formula  symmetry  case  theory  remark  result
tetragonal CuScGeS4  I-4  -  r2SCAN meta-GGA  -  effective mass of electrons 1.18 m₀
InPS4  C2/m  -  r²SCAN and r²SCAN+rVV10  -  total (electronic + ionic) dielectric constant 10.3
ScMg15Cu16As16  Pm  no spin  r2SCAN meta-GGA  -  mass density 5.57 g/cm³; energy of cohesion 3.32 eV per atom; electronic density of states at the Fermi level N(EF) 0.18 per eV per atom
Ag4SrSb2  R-3m  -  MS-B86bl  -  E_form -0.34 eV per atom
orthorhombic NdTe5  Pnma  -  r²SCAN+D4  4f moments left out  total magnetic moment per atom 0.00 Bohr magnetons per atom
tetragonal Y2RhPd3Ga4  P-4m2  -  r2SCAN meta-GGA  -  ⟨q_Bader⟩(Y) 1.81 e; ⟨q_Bader⟩(Rh) -0.87 e; ⟨q_Bader⟩(Pd) -1.12 e; ⟨q_Bader⟩(Ga) 0.15 e
orthorhombic Ba3P2  Pnma  NSP calculation  r²SCAN+rVV10  -  mass density 4.52 g/cm³; energy of cohesion 4.00 eV per atom
MnPtF6  R-3  at 600 K  r²SCAN+U  -  phononic part of the thermal conductivity for heat flow along the crystallographic a axis 2.7 W m-1 K-1; lattice contribution to the b-axis thermal conductivity 2.7 W m-1 K-1; lattice thermal conductivity κl in the c direction 3.9 W m-1 K-1
orthorhombic SrDy2S4  Pnma  at a temperature of 600 K  r2SCAN meta-GGA  -  lattice contribution to the thermal conductivity along a within one grain of size 100 nm 0.63 W m-1 K-1; single-grain lattice thermal conductivity κl (b axis, 100 nm grain) 1.5 W m-1 K-1; lattice thermal conductivity κL of an individual 100 nm crystallite along the c axis 0.83 W m-1 K-1
orthorhombic LaPu2F11  Ibam  -  r²SCAN+U  -  Pu-site μ_spin magnitude (incl. SOC) 3.37 μ_B
orthorhombic Cu2GeS3  Imm2  valence-band holes  r²SCAN + spin-orbit coupling  The undoped crystal's own electrons and holes change the coefficient by 10 μV/K or more up to 10²⁰ per cm³ at 300 K, up to 10²⁰ at 600 K and up to 10²¹ at 900 K, and the second set's often at heavier doping and lower temperature too. Those values, of which some even have their sign reversed, hang on the overlap, and on giving electrons and holes the same relaxation time. r2SCAN can close a real gap. HSE06 gives these bands a gap of 0.65 eV  maximum PF/τ at room temperature 7.4 ×10¹⁰ W/(m K² s); maximum PF/τ at 600 K 14 ×10¹⁰ W/(m K² s); maximum PF/τ at 900 K 25 ×10¹⁰ W/(m K² s)
tetragonal ScPtAg  P4/nmm  (100) surface plane, slab thickness = 8.7 Å  DFT (PBEsol)  -  specific surface energy 1.67 J m-2